Simulation summary

| compound | space group | theory | result |
|---|---|---|---|
| Ag4Al3 | Cm, monoclinic | DFT (r2SCAN) | volume of the conventional unit cell 230.3 Å³; number of atoms in the cell 14 |
| BiIrO6Pb2 | R-3, rhombohedral | hybrid DFT (HSE06) | volume of the conventional unit cell (hexagonal axes, 30 atoms) 431.3 Å³ |
| Ag2HgGeS3Te | Cm | optPBE-vdW | volume of the conventional unit cell (16 atoms) 417.4 Å³; volume per atom 26.09 Å³ |
| antifluorite K2ReCl6 | Fm-3m | r²SCAN+rVV10 | volume of the conventional unit cell (36 atoms) 919.8 Å³ |
| AgCo | P-6m2, hexagonal | PET-OMat-S (machine-learned potential) | volume of the conventional unit cell (Z = 1) 29.10 Å³; volume per atom 14.55 Å³ |
| Fe3C (iron carbide) | R-3c, rhombohedral | PET-OMat-S (machine-learned potential) | volume of the conventional unit cell (hexagonal axes, 24 atoms) 241.7 Å³ |
| AlGaO3 | Cmc21, orthorhombic | SCAN+rVV10 | volume of the conventional unit cell 194.1 Å³; number of atoms in the cell 20 |
| Ta4WCr | P4/mmm | DFT-PBEsol | volume of the conventional unit cell (6 atoms) 97.44 Å³ |
| NaSe2Y | R-3m, rhombohedral | DFT (r2SCAN) | volume of the conventional unit cell (hexagonal axes) 307.2 Å³; number of atoms in the cell 12; volume per atom 25.60 Å³ |
| Al2BeN4Si | I-4, tetragonal | r²SCAN+rVV10 | volume of the conventional unit cell 149.1 Å³; number of atoms in the cell 16 |
| MoNTa | P4/nmm, tetragonal | DFT-PBEsol | volume of the conventional unit cell (Z = 2) 72.99 Å³ |
| Ag2CuSc3 | P-3m1, trigonal | DFT-PBEsol | volume of the conventional unit cell 221.6 Å³; number of formula units Z 2 |
| bixbyite indium sesquioxide | Ia-3, cubic | DFT (r2SCAN) | volume of the conventional unit cell 1050 Å³; number of atoms in the cell 80; volume per atom 13.12 Å³ |
| BiBrGdI5 | P-1, triclinic | r²SCAN+rVV10 | volume of the conventional unit cell (16 atoms) 670.4 Å³ |
| AlAs | Pa-3 | DFT (r2SCAN) | volume of the conventional unit cell (16 atoms) 338.6 Å³ |
| AuCsS2 | P4/mbm, tetragonal | r²SCAN+rVV10 | volume of the conventional unit cell 227.6 Å³; number of formula units Z 2 |
| Al4N3Sb | Cm, monoclinic | r²SCAN+D4 | volume of the conventional unit cell (Z = 2) 234.5 Å³; volume per atom 14.66 Å³ |
| N3Y2Zr | P-3m1, trigonal | DFT (r2SCAN) | volume of the conventional unit cell (6 atoms) 81.66 Å³ |
| tetragonal spinel cadmium manganite | - | DFT (r2SCAN) | volume of the conventional unit cell (28 atoms) 333.5 Å³; volume per atom 11.91 Å³ |
| C6K2TaZr | Fm-3m, cubic | DFT (LDA) | volume of the conventional unit cell (40 atoms) 631.8 Å³; volume per atom 15.80 Å³ |
| Ga2S2Se | Imm2, orthorhombic | DFT-PBE | volume of the conventional unit cell 239.8 Å³; number of atoms in the cell 10 |
| USi2 | I41/amd | LAK | volume of the conventional unit cell 228.7 Å³; number of formula units Z 4 |
| Ti4GeC2S | P-6m2 | r²SCAN+rVV10 | volume of the conventional unit cell 102.8 Å³; number of atoms in the cell 8 |
| As4Ga3In3Sb2 | Cm, monoclinic | DFT (r2SCAN) | volume of the conventional unit cell (Z = 2) 663.7 Å³ |